Calculated properties

WS2/WSeS bilayer; r2SCAN+rVV10 with HSE06 band edges; ΔEc (WS2 relative to WSeS): 0.195 eV
MoTeS/HfSe2 bilayer; r2SCAN+rVV10 with HSE06 band edges; ΔEc (MoTeS relative to HfSe2): 0.0163 eV
MoSTe/PtSSe bilayer; r2SCAN+rVV10 with HSE06 band edges; ΔEc (MoSTe relative to PtSSe): 0.544 eV
MoSi2N4/HfNCl bilayer; r2SCAN+rVV10 with HSE06 band edges; ΔEc (MoSi2N4 relative to HfNCl): 0.608 eV
InOCl/PdS2 bilayer; r2SCAN+rVV10 with HSE06 band edges; ΔEc (InOCl relative to PdS2): -0.489 eV
CaFI/PdS2 bilayer; r2SCAN+rVV10 with HSE06 band edges; ΔEc (CaFI relative to PdS2): 2.17 eV